First-principles data

Within DFT-r2SCAN, LaRe4GeSi [Amm2] is found to have a bare conduction-electron plasma energy Ep of 3.06 eV, a minimum unscreened ħω_p over polarizations of 1.75 eV, a lowest-energy plasmon of 16.55 eV, an absorptance averaged over the solar spectrum in the opaque limit of 53 %, a visible transmittance T_vis at a film thickness of 10 nm of 28 % and a width of the energy range where the principal components of Re ε differ in sign of 0.00 eV.